Calculated properties

Compound & Symmetry & Method & Remark & Result \\
\hline
HfRhGe & Pnma & r2SCAN & - & cell volume 196.1 Å³; number of atoms in the cell 12; volume per atom 16.34 Å³ \\
indium(III) oxide & P3$_1$21 & PBEsol & - & unit cell volume 183.7 Å³; number of formula units Z 3; volume per atom 12.25 Å³ \\
Sc2NH & R-3m & PBE & - & unit cell volume (hexagonal axes) 141.4 Å³; number of atoms in the cell 12; volume per atom 11.78 Å³ \\
NiIrGa3 & P3m1 & r2SCAN+rVV10 & - & unit cell volume 73.30 Å³; number of formula units Z 1 \\
PtMnCu$_2$S$_4$ & Fmm2 & MACE-MPA-0 (machine-learned potential) & doubtful: it relaxed to a cell whose proportions differ from the given one's by over 8% & volume of the conventional unit cell (32 atoms) 596.7 Å³ \\
CuYSSe & P3m1 & PET-OMat-S+D3(BJ) (machine-learned potential) & - & unit cell volume (4 atoms) 84.61 Å³ \\
Ba$_2$TeF$_2$ & P$\bar{3}$m1 & r2SCAN+rVV10 & - & volume of the conventional unit cell 142.2 Å³; number of atoms in the cell 5; volume per atom 28.45 Å³ \\
Ca2IrCdC & P4/mmm & PBEsol & - & cell volume V (5 atoms) 99.61 Å³; volume per atom 19.92 Å³ \\